Calculated properties

r²SCAN+rVV10 gives Ra2SrBr6 (P-6) a density of 5.53 g/cc, a formation energy with respect to competing phases of 25 meV/atom and a cohesive energy of 4.04 eV/atom.
r2SCAN gives BaAcAgO₃ (Pmmn) a density of 7.43 g/cc, a formation energy with respect to competing phases of 92 meV/atom and a cohesive energy of 5.26 eV/atom.
r²SCAN+D4, from the optical spectrum predicts that Bi₂Ti₂S₅ (P3̄m1) has an ωp,intra of 3.69 eV.
GLLB-SC predicts that wurtzite ZnO has a computed minimum direct energy gap of 2.328 eV. In the lab, ZnO (P63mc) shows a band gap of 3.37 eV (300 K).
r²SCAN+U+rVV10 predicts that Na₆VBr₈ (Fm3̄m) has an atomic volume of 26.6 Å^3/atom.
MACE-MPA-0 (machine-learned potential) gives TaSiN₂ (P3m1) an elastic tensor component C44 of 89.02 GPa, a Poisson's ratio (Hill) of 0.322, a longitudinal wave speed cL in a polycrystal of 6.198 km s⁻¹, a polycrystalline shear wave velocity of 3.179 km s⁻¹ and a Debye temperature (elastic) of 473.6 K.
HSE06 gives TaO₂I (Imm2) a computed band gap of 1.41 eV.
G0W0 with spin-orbit coupling gives CsTl₃I₄ (Pm3̄m) a computed band gap of 3.38 eV.
r²SCAN+U+rVV10 gives Bi₃Mn₄O₁₂(NO₃) (P312) a density of 6.58 g/cc and a formation energy with respect to competing phases of -17 meV/atom.
r2SCAN predicts that Ca₃Pd₈Sn₃ (Pm3̄m) has a density of 7.42 g/cc, a cohesive energy of 4.05 eV/atom and a total DOS at the Fermi energy of 0.48 per eV per atom.
r²SCAN+D4 gives Lu₂C₃Cl₂ (P3̄m1) a net magnetic moment μ of 0.00 Bohr magnetons per atom.
r²SCAN+D4 gives LiRhBi₃ (I23) a density of 10.09 g/cc, a formation energy with respect to competing phases of 148 meV/atom and a total DOS at the Fermi energy of 0.40 per eV per atom.
r2SCAN predicts that Sc₂Pt₅Be₂Al (P4/mbm) has a density of 12.75 g/cc, a formation energy with respect to competing phases of -14 meV/atom, a cohesive energy of 5.89 eV/atom and a total DOS at the Fermi energy of 0.39 per eV per atom.
r²SCAN+U predicts that NaFe₂F₆ (P321) has a density of 3.61 g/cc and a formation energy with respect to competing phases of 7 meV/atom.
r²SCAN+rVV10 predicts that ilmenite-type NiMnO₃ has an electron density-of-states effective mass of 6.47 m_0, a smallest principal value of the conduction-band effective mass tensor of 2.36 m_0, an electron effective mass in the heaviest direction of 3.54 m_0, a vertical energy gap from the conduction band edge to the next band up of 0.24 eV, a DOS effective mass md* for holes of 15.25 m_0 and a mh* along the lightest direction of 6.20 m_0.
G₀W₀@r²SCAN (with r²SCAN's spin-orbit coupling added) gives BaGa₂PH₂ (Cm) a minimum vertical band gap from one-shot GW with spin-orbit coupling of 1.76 eV and a computed difference between the direct and fundamental band gaps (G0W0+SOC) of 0.00 eV.